Formula; Symmetry; System; Functional; QS(Au) [mm/s]
CaAu2Sn; Fm-3m; 197Au Mössbauer spectrum; r2SCAN; 0.00